{"formula": "Co(0001) on a GeO2(100) (rutile structure) substrate", "xc": "r2SCAN+rVV10 with HSE06 band edges", "remark": "the interface didn't stay intact", "electron barrier height [eV]": 0.28}
{"formula": "1L-MoSe2 contacted by Co(0001)", "xc": "r2SCAN+rVV10 with HSE06 band edges", "remark": "this method failed a lab check: a barrier's change between two contacts, against spectra", "electron barrier height [eV]": 0.684, "hole barrier height [eV]": 1.121}
{"formula": "Zr3Au contact to 3C-SiC(110)", "xc": "r2SCAN with HSE06 band edges", "remark": "this method failed its lab check", "electron barrier height [eV]": 0.30, "hole barrier height [eV]": 1.92}
{"formula": "cubic ZrN(100) contact on wurtz-stannite AgCd2GaS4(100)", "xc": "r2SCAN+rVV10 with HSE06 band edges", "remark": "this method failed a lab check: a barrier's change between two metals on one substrate", "electron barrier height [eV]": 0.104, "hole barrier height [eV]": 2.12}
{"formula": "PtIn2 on O-terminated diamond(001)", "xc": "r2SCAN with HSE06 band edges", "remark": "this method failed its lab check", "electron barrier height [eV]": 2.80, "hole barrier height [eV]": 2.50}
{"formula": "a-B0.8Al0.2O1.5/GaN heterojunction", "xc": "r2SCAN with hybrid band edges", "remark": "a learned potential made the glass; this method failed a lab check: barrier for electrons", "conduction-edge offset (B0.8Al0.2O1.5 relative to GaN) [eV]": 4.45}
{"formula": "a-Y0.8Nb0.2O1.7/GaN heterojunction", "xc": "r2SCAN with hybrid band edges", "remark": "a learned potential made the glass; this method failed a lab check: barrier for electrons", "conduction-edge offset (Y0.8Nb0.2O1.7 relative to GaN) [eV]": 1.301}
{"formula": "LaPb3 contact to ZnO(10-10)", "xc": "r2SCAN with HSE06 band edges", "remark": "this method failed its lab check", "electron barrier height [eV]": -0.11, "hole barrier height [eV]": 2.61}
{"formula": "K contact to ZnSe(110)", "xc": "r2SCAN with HSE06 band edges", "remark": "this method failed a lab check: a barrier's change between two contacts on one III–V crystal; this method failed a lab check: a barrier's change between two nitrides or other such compounds on Si or Ge", "electron barrier height [eV]": -0.17, "hole barrier height [eV]": 2.46}
{"formula": "hexagonal Zr(10-10) contact on monoclinic GdNbO4(010)", "xc": "r2SCAN+rVV10 with HSE06 band edges", "remark": "this method failed a lab check: a barrier's change between two metals on one substrate; 4f levels left out", "electron barrier height [eV]": 0.81, "hole barrier height [eV]": 4.37}
{"formula": "Sn on 6H-SiC(000-1)", "xc": "r2SCAN with HSE06 band edges", "remark": "this method failed its lab check", "electron barrier height [eV]": 1.74, "hole barrier height [eV]": 1.17}
{"formula": "Sn contact to ZnSe(110)", "xc": "r2SCAN with HSE06 band edges", "remark": "this method failed a lab check: a barrier's change between two contacts on one III–V crystal; this method failed a lab check: a barrier's change between two nitrides or other such compounds on Si or Ge", "electron barrier height [eV]": 0.78, "hole barrier height [eV]": 1.51}
{"formula": "a-Ga0.6Si0.4O1.7/4H-SiC heterojunction", "xc": "r2SCAN with hybrid band edges", "remark": "a learned potential made the glass; this method failed a lab check: barrier for electrons", "conduction-edge offset (Ga0.6Si0.4O1.7 relative to 4H-SiC) [eV]": -0.105}
{"formula": "cubic TiC(100) contact on cubic CdTe(100)", "xc": "r2SCAN+rVV10 with HSE06 band edges", "remark": "this method failed a lab check: a barrier's change between two metals on one substrate", "electron barrier height [eV]": 1.00, "hole barrier height [eV]": 0.29}
{"formula": "Rh3Te2 on 6H-SiC(0001)", "xc": "r2SCAN with HSE06 band edges", "remark": "this method failed its lab check", "electron barrier height [eV]": 1.37, "hole barrier height [eV]": 1.54}
{"formula": "cubic TiIr3(110) contact on orthorhombic Sc2Se3(001)", "xc": "r2SCAN+rVV10 with HSE06 band edges", "remark": "this method failed a lab check: a barrier's change between two metals on one substrate", "electron barrier height [eV]": 0.34, "hole barrier height [eV]": 0.91}
{"formula": "W(110) on a Nb2O5(110) (B-type pentoxide structure) substrate", "xc": "r2SCAN+rVV10 with HSE06 band edges", "electron barrier height [eV]": 0.41}
{"formula": "Ga contact to 4H-SiC(0001)", "xc": "r2SCAN with HSE06 band edges", "remark": "this method failed its lab check", "electron barrier height [eV]": 1.28, "hole barrier height [eV]": 1.86}
{"formula": "tetragonal Ti5Te4(100) contact on cubic ZrO2(110)", "xc": "r2SCAN+rVV10 with HSE06 band edges", "remark": "this method failed a lab check: a barrier's change between two metals on one substrate", "electron barrier height [eV]": 0.23, "hole barrier height [eV]": 4.76}
{"formula": "AuIn2 on Ge(111)", "xc": "r2SCAN with HSE06 band edges", "remark": "this method failed its lab check", "electron barrier height [eV]": 0.71, "hole barrier height [eV]": -0.06}
{"formula": "cubic Laves phase NdMg2(100) contact on cubic ZnSe2(100)", "xc": "r2SCAN+rVV10 with HSE06 band edges", "remark": "this method failed a lab check: a barrier's change between two metals on one substrate; 4f levels left out", "electron barrier height [eV]": 1.15, "hole barrier height [eV]": 0.507}
{"formula": "IrO2 contact to InP(001)", "xc": "r2SCAN with HSE06 band edges", "remark": "this method failed a lab check: a barrier's change between two contacts on one III–V crystal; this method failed a lab check: a barrier's change between two nitrides or other such compounds on Si or Ge", "electron barrier height [eV]": 0.37, "hole barrier height [eV]": 0.97}
{"formula": "Ba(110) on a Sc2O3(110) (bixbyite structure) substrate", "xc": "r2SCAN+rVV10 with HSE06 band edges", "electron barrier height [eV]": 1.03}
{"formula": "hexagonal YSi2(10-10) contact on cubic ZnTe(100)", "xc": "r2SCAN+rVV10 with HSE06 band edges", "remark": "this method failed a lab check: a barrier's change between two metals on one substrate", "electron barrier height [eV]": 1.69, "hole barrier height [eV]": 0.35}